Task: estimate the r2SCAN with HSE06 band edges result for O vacancy in BiBO3 (P21/c) (site 4e at 0.26 0.02 0.36) (remark: further charges may be stable).
Answer: free-to-bound emission linewidth at room temperature (hole capture in charge state 0) 0.62 eV

Q: What does r2SCAN give for Y2Pt3Al9 (C2/c, monoclinic)?
A: The yttrium electric field gradient (V_zz) is -1.55 ×10²¹ V/m² and the quadrupole asymmetry parameter for yttrium is 0.27.

Task: estimate the r2SCAN+rVV10 result for TlPdNpS3 (P21/m).
Answer: N(E_F) including spin-orbit coupling 0.21 per eV per atom

Task: estimate the HSE06 result for Sr3Al2HfO8 (P-3m1, trigonal).
Answer: optical permittivity ε_opt 3.30, refr. index 1.82, refractive index anisotropy (Δn) 0.031, below-gap reflectance 0.084 and clamped-ion polarisability 20.1 Å³ per formula unit

Q: What does MACE-MPA-0 (machine-learned potential) give for Ta2V2Cr3W5Mo4 (I-42m, tetragonal)?
A: The formation energy per atom is 0.0 eV per atom.

Q: What does r2SCAN give for Ca2Ag5 (Ibam)?
A: The density of electronic states at ε_F is 0.38 per eV per atom.

Q: What does r2SCAN give for Ca2PdGe3 (Fmmm, orthorhombic)?
A: The palladium electric field gradient (V_zz) is 11.4 ×10²¹ V/m², the quadrupole asymmetry parameter for palladium is 0.04, the magnitude of the Pd quadrupole coupling constant is 182 MHz and the highest NQR transition frequency for Pd is 54.6 MHz.

Task: estimate the r2SCAN result for Sn2Pb3Se5S (C2/m, monoclinic).
Answer: electronic density of states near the Fermi level (within about 0.4 eV) 0.250 states/eV per atom

Q: What does r2SCAN+rVV10 give for ordered Rb0.5K0.5Se (P-62m, hexagonal)?
A: The E_hull is 22 meV per atom, the cohesive energy (E_coh) is 2.88 eV per atom and the density ρ is 3.25 g/cm3.

Task: estimate the r2SCAN, against HSE06's band edges result for Ga(Zr) in Ruddlesden-Popper Ba2ZrO4.
Answer: defect acceptor level above the valence band edge 0.92 eV and distance of the deepest charge transition level from the closer band edge 0.92 eV

Task: estimate the r2SCAN result for CaSnIrO6 (P-31c, trigonal).
Answer: elastic shear modulus 50.0 GPa, modulus of elasticity 130 GPa, ν 0.30, density ρ 6.21 g/cm3, bulk modulus 92.2 GPa and universal anisotropy index A^U 0.80

Task: estimate the r2SCAN+rVV10 result for C12H12AgN3O5 (P-1, triclinic).
Answer: E_hull 376 meV per atom, cohesive energy (E_coh) 4.79 eV per atom and density ρ 2.11 g/cm3

Task: estimate the HSE06 result for ScHfTaO6 (P42nm).
Answer: optical permittivity ε_opt 4.31, refr. index 2.08, refractive index anisotropy (Δn) 0.109, below-gap reflectance 0.123 and clamped-ion polarisability 13.6 Å³ per formula unit

Q: What does r2SCAN+U give for a neutral Mn vacancy in MnWO4 (P2/c) (Mn-rich)?
A: The defect formation enthalpy ΔH_f is 5.3 eV.

Q: What does r2SCAN+rVV10 give for TlLuGeSe3 (P21/m, monoclinic)?
A: The formation energy per atom is -1.1 eV per atom.

Task: estimate the HSE06 result for SrSbF7 (P-1, triclinic).
Answer: optical permittivity ε_opt 2.04, refr. index 1.43, refractive index anisotropy (Δn) 0.011, below-gap reflectance 0.031 and clamped-ion polarisability 8.22 Å³ per formula unit